Computed values

[r²SCAN] Sc3Cu2Au [P4/mmm, #123]: unit cell volume = 106.6 Å³, number of atoms in the cell = 6
[HSE06] SrIr2P2 [I4/mmm, #139]: conventional cell volume (10 atoms) = 184.4 Å³, volume per atom = 18.44 Å³
[r²SCAN] Sc2N [R-3m]: cell volume (hexagonal axes, 9 atoms) = 143.6 Å³
[r2SCAN+D4] Bi2Te [P-3m1, #164]: unit cell volume (3 atoms) = 100.6 Å³, volume per atom = 33.54 Å³
[rigid-ion Morse (force field)] SnSiO4 [P-421m]: unit cell volume = 121.0 Å³, number of atoms in the cell = 12
[PET-OMAD-S (machine-learned potential)] In2Ag4BiSb [Amm2, #38]: unit-cell volume = 687.5 Å³, number of atoms in the cell = 32
[MACE-MPA-0 (machine-learned potential)] MgIn2Ga [F222, #22]: conventional cell volume = 373.5 Å³, number of formula units Z = 4
[HSE06+D3(BJ)] Ga2In2Se3Te3 [P2/m, #10]: volume of the unit cell = 250.2 Å³, number of formula units Z = 1, volume per atom = 25.02 Å³
[r²SCAN] Ti6MnP2 [P-62m]: unit cell volume (9 atoms) = 134.6 Å³, volume per atom = 14.96 Å³
[PBEsol] Pd3AgCu2 [P-3m1, #164]: cell volume V = 83.47 Å³, number of formula units Z = 1, volume per atom = 13.91 Å³
[HSE12] ordered TaGe0.75Sn0.25 [R3m, #160]: unit-cell volume (hexagonal axes) = 463.1 Å³, number of atoms in the cell = 24
[PET-OMat-S (machine-learned potential)] BaNiGe2 [P21/m, #11]: conventional cell volume (Z = 2) = 177.1 Å³
[LDA] CuAu3Ag2In4Sn2 [Fmm2, #42]: volume of the unit cell (48 atoms) = 1014 Å³
[r²SCAN] Th2RuAl3 [P63/mmc, #194]: unit cell volume (Z = 2) = 243.4 Å³
[r2SCAN+D3(BJ)] digallium pentatelluride [Cmc21, #36]: conventional cell volume (Z = 4) = 906.2 Å³
[PBE+D3(BJ)] 1T-titanium diselenide [P-3m1, #164]: cell volume = 61.56 Å³, number of atoms in the cell = 3
[r²SCAN] SnPb2O6 [C2/m, #12]: conventional cell volume (Z = 2) = 252.0 Å³, volume per atom = 14.00 Å³
[CAM-B3LYP+SOC] HgZn3Se2Te2 [R3m]: volume of the unit cell (hexagonal axes, 24 atoms) = 662.2 Å³
[r²SCAN] PbZrS3 [Pnma, #62]: conventional cell volume (20 atoms) = 469.4 Å³
[PBEsol] In3GaAl3Sb7 [R3m, #160]: conventional cell volume (hexagonal axes, 42 atoms) = 1322 Å³
[PBEsol] Na2ZnSnTe4 [I-4, #82] (remark: doubtful: it relaxed to a cell whose proportions differ from the given one's by over 8%): cell volume = 554.6 Å³, number of atoms in the cell = 16, volume per atom = 34.66 Å³
[vdW-DF-cx] NaCl-type tin(II) telluride: volume of the conventional unit cell = 257.9 Å³, number of formula units Z = 4
[CHGNet 0.3.0 (machine-learned potential)] HfVO4 [Pmn21, #31]: unit cell volume (12 atoms) = 156.2 Å³
[PET-OMat-S (machine-learned potential)] PrZn3Si2 [P6/mmm, #191]: unit cell volume = 109.6 Å³, number of formula units Z = 1
[B3LYP] cesium carbonate [P21/c, #14] (remark: it relaxed far from the starting structure): unit cell volume (24 atoms) = 555.1 Å³, volume per atom = 23.13 Å³
[r²SCAN] PtGa2 [P-62m, #189]: cell volume = 144.9 Å³, number of formula units Z = 3
[r2SCAN+rVV10] Mg4CrAsSe3 [P4/nmm]: unit cell volume (Z = 2) = 349.2 Å³
[PET-OMat-S (machine-learned potential)] GeSi2C3 [P63mc, #186]: cell volume = 132.5 Å³, number of formula units Z = 2
[PBEsol] In6MoO12 [R-3, #148]: volume of the unit cell (hexagonal axes) = 696.1 Å³, number of formula units Z = 3
[MACE-MPA-0 (machine-learned potential)] Y4Pd4AlBi [P4/m, #83]: volume of the unit cell = 226.1 Å³, number of formula units Z = 1
[PET-MAD-S 1.6+D3(BJ) (machine-learned potential)] Mg2ZnO3 [C2/m, #12]: cell volume V (24 atoms) = 223.4 Å³
[r²SCAN] Na3Pt10Si5 [R32, #155]: unit-cell volume (hexagonal axes, 54 atoms) = 914.2 Å³